We ran r²SCAN on Pt3Co13 in P-6m2 and found that its average Bader charge of Co is 0.21 e and its average Bader charge of Pt is -0.93 e.

When Ca2PtSn3 in Cm is calculated with r²SCAN, the average Bader charge of Ca is 1.38 e, the average Bader charge of Pt is -1.57 e and the average Bader charge of Sn is -0.39 e.

We ran r2SCAN+U+rVV10 on MnGa2Br4Cl4 in C2/m and found that its average Bader charge of Mn is 1.43 e, its average Bader charge of Ga is 1.51 e, its average Bader charge of Br is -0.50 e and its average Bader charge of Cl is -0.61 e.

When La6Bi2Te3Se in C2/m is calculated with r2SCAN+rVV10, the average Bader charge of La is 1.52 e, the average Bader charge of Bi is -1.63 e, the average Bader charge of Te is -1.42 e and the average Bader charge of Se is -1.59 e.